| compound | space group | case | theory | work function φ [eV] |
|---|---|---|---|---|
| Ta2NiAs | P21/m | (012) surface, no spin | DFT (PBEsol) | 4.39 |
| (10-11) Hf2CN surface | R-3m | N termination above Hf | r2SCAN meta-GGA | 4.36 |